When InCr2BS6 in P21/m is calculated with r2SCAN+rVV10, the conventional cell volume is 378.0 Å³ and the number of formula units Z is 2.
When Y4Ag3Zn in P4/mmm is calculated with DFT (r2SCAN), the unit cell volume is 187.9 Å³, the number of formula units Z is 1 and the volume per atom is 23.49 Å³.
When EuAu3 in Fm-3m is calculated with DFT (PBEsol), the unit cell volume is 325.5 Å³ and the number of atoms in the cell is 16.
We ran DFT (r2SCAN) on Ba7Co2O10 in I4/mmm and found that its unit cell volume is 677.2 Å³, its number of formula units Z is 2 and its volume per atom is 17.82 Å³.
We ran DFT (r2SCAN) on AgCuZnSiTe4 in I-4 and found that its unit-cell volume is 450.1 Å³ and its number of atoms in the cell is 16.
When NiPd5 in C2/m is calculated with DFT (r2SCAN), the cell volume is 172.9 Å³ and the number of atoms in the cell is 12.
When ScInO3 in Cm is calculated with DFT (PBEsol), the unit cell volume (Z = 4) is 251.4 Å³.
When Sc2Zn3Al3 in Pmmm is calculated with DFT (r2SCAN), the cell volume (Z = 1) is 133.4 Å³ and the volume per atom is 16.67 Å³.
When Co15AgSn4 in P4/mmm is calculated with HISS (remark: doubtful), the unit-cell volume is 292.0 Å³ and the number of formula units Z is 1.
When PdMg in R-3m is calculated with OFR2, the volume of the conventional unit cell (hexagonal axes, Z = 3) is 92.44 Å³ and the volume per atom is 15.41 Å³.
When CuIn2Ge2N5 in P1 is calculated with DFT (r2SCAN), the cell volume (Z = 4) is 512.0 Å³.
When hcp Sc is calculated with PET-MAD-S 1.6 (machine-learned potential), the cell volume V is 50.46 Å³ and the number of atoms in the cell is 2.
We ran DFT (r2SCAN) on HCl in Cmc21 and found that its volume of the conventional unit cell (Z = 4) is 160.1 Å³.
When La2Cu2Pb in Cmmm is calculated with DFT (r2SCAN), the cell volume is 248.6 Å³ and the number of formula units Z is 2.
When SnIrTe in P21/c is calculated with DFT (r2SCAN), the volume of the unit cell is 272.4 Å³ and the number of formula units Z is 4.
We ran LAK on CsBa2PCl2 in P-6m2 and found that its cell volume V (6 atoms) is 226.7 Å³.